In2SbP (space group #122) by HSE06+SOC → intrinsic Seebeck coefficient at 600 K -448 uV/K, intrinsic Seebeck coefficient at 900 K -293 uV/K
Zn3Mg2Sc (space group #164) by r²SCAN → density of states at the Fermi energy 0.33 per eV per atom
BiFeCu (space group #129), -0.8% uniaxial strain along [001] by PBEsol → average DOS within approximately ±0.2 eV of the Fermi level 0.407 states/eV per atom, spin polarization P close to the Fermi level -9.15 %, largest atomic spin magnetic moment 2.458 μ_B, orbital moment of the most magnetic element 0.115 μ_B, E_strained − E_unstrained 0.329 meV atom⁻¹, σ_uniaxial (tensile > 0) -0.668 GPa
Al3MnTiHf2 (space group #183), -2% uniaxial strain along [11-20] by r²SCAN+rVV10 (remark: doubtful) → magnetic moment per atom 0.31 μB/atom